First-principles data

1. C$_{20}$H$_{20}$MnN$_2$O$_8$ [P$\bar{1}$]: r2SCAN+rVV10 elastic stiffness constant C$_{11}$ 29.3 GPa, elastic stiffness constant C$_{12}$ 12.4 GPa, elastic stiffness constant C$_{13}$ 16.0 GPa, elastic stiffness constant C$_{22}$ 24.5 GPa, elastic stiffness constant C$_{23}$ 22.8 GPa, elastic stiffness constant C$_{33}$ 69.3 GPa
2. HfRuIrAl [F-43m], -1% uniaxial strain along [111]: DFT (r2SCAN) strain energy E$_s$ 1.642 meV atom⁻¹, σ$_{uniaxial}$ (tensile > 0) -3.410 GPa
3. InIr$_4$B$_4$ [P4$_2$/n]: DFT (r2SCAN) bulk resistivity times mean free path along the axis where the product is largest 49.5 ×10⁻¹⁶ Ω m²
4. ZnRh$_5$Sc$_2$B$_2$ [P4/mbm], neutral boron on the zinc site, calculated in a cell of 40 atoms: DFT (PBEsol) density of states within about 0.4 eV of the Fermi energy 0.351 states/eV per atom